Task: estimate the r²SCAN+rVV10 result for RhSF [No. 156] (at 300 kelvin).
Answer: median v_g of heat-carrying phonons along the direction of lowest κ 1.3 km/s and median lifetime of phonons carrying heat along the worst-conducting direction 43 ps

Q: What does r2SCAN meta-GGA give for Sr3Al2N4 [Pnna] (at 300 K)?
A: The median group velocity of heat-carrying phonons along the direction of highest thermal conductivity is 2.8 km/s and the median lifetime of phonons carrying heat along the best-conducting direction is 1.3 ps.

Task: estimate the r²SCAN+U result for O'3-NaNiO2 [C2/m] (at 600 K).
Answer: median group velocity of heat-carrying phonons along the direction of highest thermal conductivity 3.2 km/s and median lifetime of phonons carrying heat along the best-conducting direction 1.5 ps

Q: What does r²SCAN+U give for CaW₂O₆ [No. 12] (at 600 kelvin)?
A: The median group velocity of heat-carrying phonons along the direction of highest thermal conductivity is 2.1 km/s and the median lifetime of phonons carrying heat along the best-conducting direction is 4.1 ps.

Task: estimate the r²SCAN+rVV10 result for CdI2-type titanium ditelluride (at 600 kelvin).
Answer: median v_g of heat-carrying phonons along the direction of lowest κ 0.96 km/s and median lifetime of phonons carrying heat along the worst-conducting direction 25 ps

Task: estimate the r²SCAN+rVV10 result for Y2CBr2 [R-3m] (at 300 K).
Answer: median group velocity of heat-carrying phonons along the direction of highest thermal conductivity 2.2 km/s and median lifetime of phonons carrying heat along the best-conducting direction 11 ps

Task: estimate the r²SCAN+rVV10 result for Ni(SCN)₂ (nickel thiocyanate) [No. 12] (at 300 kelvin).
Answer: median v_g of heat-carrying phonons along the direction of lowest κ 1.5 km/s

Q: What does r2SCAN meta-GGA give for CuV(PO₄)₂ [No. 11] (at 600 kelvin)?
A: The median group velocity of heat-carrying phonons along the direction of highest thermal conductivity is 2.7 km/s and the median lifetime of phonons carrying heat along the best-conducting direction is 7.7 ps.

Q: What does r²SCAN+rVV10 give for MoTeS [No. 160] (at 600 kelvin)?
A: The median v_g of heat-carrying phonons along the direction of lowest κ is 1.5 km/s and the median lifetime of phonons carrying heat along the worst-conducting direction is 47 ps.

Task: estimate the r2SCAN meta-GGA result for Ba₂N₂F [No. 15] (at 300 kelvin).
Answer: median group velocity of heat-carrying phonons along the direction of highest thermal conductivity 1.5 km/s and median lifetime of phonons carrying heat along the best-conducting direction 6.5 ps

Q: What does r2SCAN meta-GGA give for TmBi2O4I [P4/mmm] (at 300 K)?
A: The median group velocity of heat-carrying phonons along the direction of highest thermal conductivity is 1.7 km/s and the median lifetime of phonons carrying heat along the best-conducting direction is 9.5 ps.

Task: estimate the r²SCAN+U+rVV10 result for VOBr (vanadium(III) oxybromide) [No. 59] (at 300 kelvin).
Answer: median v_g of heat-carrying phonons along the direction of lowest κ 1.5 km/s and median lifetime of phonons carrying heat along the worst-conducting direction 61 ps

Task: estimate the r2SCAN meta-GGA result for Na₃Gd(CO₃)₃ [No. 40] (at 300 kelvin).
Answer: median v_g (heat carriers) 2.7 km/s

Task: estimate the r2SCAN meta-GGA result for YAuO₃ [No. 11] (at 300 kelvin).
Answer: median v_g of heat-carrying phonons along the direction of lowest κ 1.5 km/s and median lifetime of phonons carrying heat along the worst-conducting direction 16 ps

Q: What does r2SCAN meta-GGA give for Sr3P3N7 [P2/c] (at 600 K)?
A: The median group velocity of heat-carrying phonons along the direction of highest thermal conductivity is 2.4 km/s and the median lifetime of phonons carrying heat along the best-conducting direction is 2.2 ps.

Task: estimate the r²SCAN+rVV10 result for YAlSe₃ [No. 6] (at 600 kelvin).
Answer: median v_g of heat-carrying phonons along the direction of lowest κ 1.1 km/s and median lifetime of phonons carrying heat along the worst-conducting direction 8.0 ps